First-principles data

At the r2SCAN+rVV10 with HSE06 band edges level, F on S's site in Pd3P2S8 (P-3m1) (site 2d at 1/3 2/3 0.6, in the growth that favours it most) shows an energy of defect formation with the Fermi level at the gap centre of 0.84 eV. At the r2SCAN level, CsNi2S3 (P-3m1) shows an n-type DOS effective mass of 3.7 mₑ, an effective density of states in the conduction band at 300 K of 1.8e+20 cm^-3, a ΔE to next CB of 0.54 eV, a hole effective mass mp* of 17 mₑ, a m*_DOS,h of 24 mₑ and an effective density of states in the valence band at 300 K of 3e+21 cm^-3. According to r2SCAN+rVV10, BaP2Si (I-42d) has a density of 3.87 g/cm³, a signed distance to the hull of all other phases (positive above) of 38 meV atom⁻¹ and a cohesive energy (E_coh) of 4.39 eV atom⁻¹. At the PBEsol level, AlTi6Zn (Pm-3) shows an electronic density of states near the Fermi level (within about 0.4 eV) of 1.199 states/eV per atom.